First-principles data

[HSEsol] PbSnTeSe (R3m): total magnetic moment = 0.00 μB/formula unit
[r2SCAN+U] MoFeLaO6 (C2/m, No. 12): total magnetic moment = 0.00 μB/formula unit